Calculated properties

PBEsol+U run on Nd2NiO4 in I4/mmm (remark: not the ground state) finished: total spin moment = 6.70 μB per formula unit
r2SCAN run on KIrH4 in P4/mmm finished: total spin moment = 0.00 μB per formula unit